Task: estimate the PET-OMAD-S (machine-learned potential) result for orthorhombic VWSiGe3 (space group Amm2).
Answer: minimum optical phonon frequency ω_min at the Γ point (imaginary modes negative) 145.8 1/cm

Task: estimate the r2SCAN meta-GGA result for monoclinic Li2ThSr2Se5 (space group C2/m) (same cell size and shape as Sr2ThLi2S5).
Answer: minimum optical phonon frequency ω_min at the Γ point (imaginary modes negative) 66.14 1/cm, ⟨ε∞⟩ 5.916 and zero-frequency electronic refractive index (directional average) 2.432